Formula	Symmetry	Case	Theory	Remark	Result
LiBaMnO₃	Cmcm, No. 63	-	r2SCAN+U	-	energy above hull 18 meV/atom; density 5.36 g/cm³
Pb₃FeNb₂O₉	P3̄m1, No. 164	-	HSE06	-	net moment 0.3 μB/atom
LaBiSe3	P21/m	-	r2SCAN+rVV10	-	electron mass (along b) 0.34 m_e; electron mass (at 11° from a) 0.58 m_e; electron mass (at 11° from the normal to the ab plane) 1.3 m_e
BaTb2S4	Pnma	Zr on Tb's site, site 4c at 0.08 0.25 0.9	r2SCAN+rVV10 with HSE06 band edges	further charges may be stable	unpaired electrons outside 4f shells (charge +1) 0.00; unpaired electrons outside 4f shells (charge 0) 1
C4H6AgN3	I-42d	H vacancy, site 16e at 0.06 0.62 0.63, in equilibrium with the phases into which the crystal would decompose	r2SCAN+rVV10 with HSE06 band edges	-	formation energy with Fermi level at valence band top (charge +1) 1.17 eV; formation energy with Fermi level at valence band top (charge 0) 1.26 eV; formation energy with Fermi level at valence band top (charge -1) 4.01 eV
Nb(110) coating on W₂C(111)	-	-	r2SCAN+rVV10	-	spacing 1.71 Å
Mg₃BiClI₂	Pm, No. 6	-	B1WC	-	computed smallest direct gap 1.445 eV
CaZn₁₂	I4/mmm, No. 139	-	r2SCAN	-	mean Bader basin volume (Ca) 13.7 Å³; mean Bader basin volume (Zn) 15.5 Å³
HfTaSeTeS₂	Pm, No. 6	-	r2SCAN+rVV10	-	lattice constant a 6.224 Å; lattice constant b 3.576 Å; lattice constant c 6.397 Å; density 7.360 g/cm³; mean distance to the nearest neighbour 2.565 Å; mean distance from Te to its 3 nearest neighbours 2.843 Å
Sb₂Te₃/ZrSe₃ vdW heterojunction	-	-	r2SCAN+rVV10	-	binding energy 15.61 meV/Å²; spacing 3.562 Å; interface dipole -0.038 eV
Cs₂Li₂NpTe₄	C2/m, No. 12	-	r2SCAN+rVV10	-	electron density of states mass 7.6 m_e; effective density of conduction states at 300 K 5.3e+20 per cm³; distance to the next conduction band of its spin 0.00 eV; hole mass 1.8 m_e; hole density of states mass 2.2 m_e; effective density of valence states at 300 K 8.5e+19 per cm³
SrLa₂Te₃	Immm, No. 71	-	r2SCAN+rVV10	-	electrons per atom (filled shells, La 5d) 2.2; electrons per atom (filled shells, La 4f) 0.2; band centre from the Fermi level (filled shells, La 4f) -2.20 eV; electrons per atom (filled shells, Te 5s) 1.7; band centre from the Fermi level (filled shells, Te 5s) -12.21 eV; electrons per atom (filled shells, Te 5p) 4.7
Tl₂UI₄F₂	C2/m, No. 12	-	r2SCAN+U	-	net moment 0.2 μB/atom
RbFeMo₂O₈	P3̄m1, No. 164	-	r2SCAN+SOC	-	magnetic anisotropy constant 0.028 MJ/m³; magnetic anisotropy energy 0.037 meV per magnetic atom
Eu3OsO7	Cmcm	-	HSE06	-	computed least direct gap 1.65 eV
TiV₃N₄	Pm3̄m, No. 221	neutral Vac_Ti defect, Ti-rich	r2SCAN	-	defect formation energy 3.9 eV